crystal & space group & system & theory & result \\
\hline
neodymium iron oxide Nd3FeO6 & Cmc2_1 & - & harmonic phonons in HSE06 (as a correction to r2SCAN's, with PBEsol+U's Born charges) & average phonon frequency (HSE06) 308 cm⁻¹; vibrational zero-point energy (ZPE) with the HSE06 hybrid functional 57.2 meV/atom; HSE06-calculated lowest vibrational frequency among modes that double the unit cell (negative for an unstable mode) 56 cm⁻¹; upper limit of the phonon spectrum calculated with HSE06 669 cm⁻¹; HSE06 mean force constant of Fe 339.7 N/m \\
InPO4 & I41/amd & at 300 K & DFT-r2SCAN & lattice thermal conductivity κ_L 7.8 W/m-K; isotopically pure κ_ph 7.8 W/m-K; phonon thermal conductivity for a grain size of 100 nm 5.9 W/m-K; phonon thermal diffusivity D_ph 3.1 mm²/s; C_V/V 2.52 MJ/(m³ K); C_v-weighted anharmonic phonon linewidth as % of frequency 1.8 \\
filled skutterudite LaCo4P12 & - & - & DFT-r2SCAN & electric field gradient asymmetry η at the phosphorus nucleus 0.86 \\
intermetallic Ta3W3Li4 & Amm2 & - & DFT-HSE06 & ΔH_f 0.57 eV atom⁻¹ \\
sodium nickel oxide Na2NiO2 & R-3m & - & DFT-r2SCAN & total magnetic moment per atom 0.29 μB per atom \\
intermetallic CaY2In3 & P4/mmm & - & DFT-r2SCAN & reflectance trough wavelength 720 nm; dip reflectance 56 % \\
BiAsO4 & I4_1/a & - & r2SCAN+rVV10 & stabilisation energy of the self-trapped hole relative to the delocalised hole 0.11 eV; ε_STH − ε_VBM 0.88 eV \\
CrNi5Pt6 & Immm & - & DFT-r2SCAN & theoretical density 15.8 g/cm^3 \\
Ba8Mg2Ag & C2/m & - & DFT-r2SCAN & compression modulus 12 GPa \\
MgPd3Co2 & P-3m1 & - & PET-OMat-S (machine-learned potential) & atomic volume 14.2 Å³ per atom \\
intermetallic Pd12PtSn3 & P4/mmm & - & DFT-r2SCAN & imaginary part of the dielectric constant due to interband transitions at 0.5 eV 105; imaginary part of the dielectric constant due to interband transitions at 0.75 eV 64; imaginary part of the dielectric constant due to interband transitions at 1 eV 54; imaginary part of the dielectric constant due to interband transitions at 1.25 eV 47; imaginary part of the dielectric constant due to interband transitions at 1.5 eV 36; imaginary part of the dielectric constant due to interband transitions at 2 eV 24 \\
GdZnAsO(1 0 0) surface & P4/nmm & 5.9 Å thick film & DFT-r2SCAN & surface electron affinity χ 3.02 eV \\
barium copper fluoride Ba4Cu6F19 & I23 & - & DFT-r2SCAN & total magnetic moment per atom 0.17 μB per atom \\
intermetallic Ag8Al3 & C2/m & - & DFT-r2SCAN & total magnetic moment per atom 0.00 μB per atom \\
Al5B3C6 & Cm & - & DFT-HSE06 & calculated E_g 2.16 eV \\
intermetallic Ti2Ta8Ir & C2/m & - & DFT-r2SCAN & EFG tensor eigenvalue V_zz for Ti -1.55 ×10²¹ V/m²; electric field gradient asymmetry η at the titanium nucleus 0.54; abs(C_Q) for Ti 9.24 MHz; position of the highest-frequency peak in the titanium NQR spectrum 1.92 MHz \\